| formula | space group | functional | result |
|---|---|---|---|
| rhombohedral C2Pb5Si | R3m | DFT-PBEsol | volume of the unit cell (hexagonal axes) 593.8 Å³; number of atoms in the cell 24 |
| orthorhombic N2Ti2WZr | Amm2 | DFT-PBEsol | volume of the unit cell (Z = 2) 153.8 Å³; volume per atom 12.82 Å³ |